First-principles data

Calculations on AlGeTe3 (space group P-31m) (temperature: 300) with Boltzmann equation in PET-MAD, on a structure that the potential relaxed and DFT didn't yield an average lattice thermal conductivity at 300 K from the Boltzmann transport equation with a machine-learned potential of 3.77 W/(m K), a MLIP-BTE lattice thermal conductivity κ_L in the best-conducting direction at 300 K of 5.34 W/(m K), a smallest principal value of the MLIP-based BTE lattice thermal conductivity tensor at 300 K of 0.624 W/(m K), a ratio of κ_L along the most conductive direction to that along the least conductive at 300 K (Boltzmann transport, ML interatomic potential) of 8.56, an average isotopically pure lattice thermal conductivity at 300 K (BTE, machine-learning potential) of 3.83 W/(m K) and a mode-averaged relative phonon linewidth ⟨Γ/ω⟩ (MLFF + BTE, 300 K) of 2.98 %.
With Boltzmann equation in PET-MAD, on a structure that the potential relaxed and DFT didn't, we obtain for delafossite YCuO2 (space group R-3m) (temperature: 300) an average lattice thermal conductivity at 300 K from the Boltzmann transport equation with a machine-learned potential of 21.27 W/(m K), a MLIP-BTE lattice thermal conductivity κ_L in the best-conducting direction at 300 K of 24.97 W/(m K), a smallest principal value of the MLIP-based BTE lattice thermal conductivity tensor at 300 K of 19.42 W/(m K), a ratio of κ_L along the most conductive direction to that along the least conductive at 300 K (Boltzmann transport, ML interatomic potential) of 1.29, an average isotopically pure lattice thermal conductivity at 300 K (BTE, machine-learning potential) of 21.48 W/(m K) and a mode-averaged relative phonon linewidth ⟨Γ/ω⟩ (MLFF + BTE, 300 K) of 1.66 %.
With Boltzmann equation in PET-MAD, on a structure that the potential relaxed and DFT didn't, we obtain for the calcium platinum oxide CaPtO3 (space group Cmcm) (temperature: 300) an average lattice thermal conductivity at 300 K from the Boltzmann transport equation with a machine-learned potential of 28.68 W/(m K), an average isotopically pure lattice thermal conductivity at 300 K (BTE, machine-learning potential) of 29.13 W/(m K), a mode-averaged relative phonon linewidth ⟨Γ/ω⟩ (MLFF + BTE, 300 K) of 0.70 %, a ratio of coherences' conductivity κ_C to total lattice thermal conductivity at 300 K (Boltzmann equation, machine-learned force field) of 0.58 %, a relative contribution of four-phonon processes to the scattering of heat-carrying modes at 300 K, from the Boltzmann transport equation with a machine-learned potential of 4.9 % and a thermal-conductivity-weighted median phonon mean free path at 300 K from the BTE with a machine-learning interatomic potential of 50.2 nm.
Calculations on the lanthanum molybdenum nitride LaMoN3 (space group C2/c) (temperature: 300) with Boltzmann equation in PET-MAD, on a structure that the potential relaxed and DFT didn't yield an average lattice thermal conductivity at 300 K from the Boltzmann transport equation with a machine-learned potential of 2.82 W/(m K), a MLIP-BTE lattice thermal conductivity κ_L in the best-conducting direction at 300 K of 3.74 W/(m K), a smallest principal value of the MLIP-based BTE lattice thermal conductivity tensor at 300 K of 2.24 W/(m K), a ratio of κ_L along the most conductive direction to that along the least conductive at 300 K (Boltzmann transport, ML interatomic potential) of 1.67, an average isotopically pure lattice thermal conductivity at 300 K (BTE, machine-learning potential) of 2.83 W/(m K) and a mode-averaged relative phonon linewidth ⟨Γ/ω⟩ (MLFF + BTE, 300 K) of 2.43 %.